DFT results

| crystal | symmetry | system | theory | remark | result | experiment |
|---|---|---|---|---|---|---|
| HgLi2SiS2Se2 | Fmm2 | - | PBEsol+D3 | doubtful | hole mass (harmonic mean over directions) 0.978 m_e | - |
| Ni(001) on ZnO(10−10) (wurtzite structure) | - | - | r2SCAN+rVV10 with HSE06 band edges | - | electron barrier 0.244 eV | Ni on ZnO: Schottky barrier for electrons = 0.613 eV (film, I-V characteristics) |
| HgCs2F | C2/m | - | r2SCAN+rVV10 | - | interband ε2 (3 eV) 0.95; interband ε2 (5 eV) 1.5 | - |
| LiBH4·H2O | P21/c | - | HSE06 hybrid DFT | - | calculated band gap 8.0 eV | - |
| ErO(OH) | P21/m | - | r2SCAN meta-GGA | - | rms displacement along one axis at 298 K (Er) 0.062 Å; rms displacement along one axis at 298 K (O) 0.081 Å; rms displacement along one axis at 298 K (H) 0.222 Å | - |
| h-boron nitride | P63/mmc | Mg_B–N_B complex | HSE06 hybrid DFT | - | net spin moment (charge +2) 1 μB; net spin moment (charge +1) 0 μB; net spin moment (charge 0) 1 μB; net spin moment (charge -1) 0 μB | - |
| Sn3Pt12Fe | P4/mmm | recoil-free γ-ray resonance absorption by tin-119 | r2SCAN meta-GGA | - | mean isomer shift against CaSnO3 or SnO2 1.41 mm/s | - |
| wurtzite gallium(III) nitride | P63mc | Al_Ga–Cd_Ga complex | r2SCAN meta-GGA | - | transition level above valence band (0/-1) 0.22 eV | - |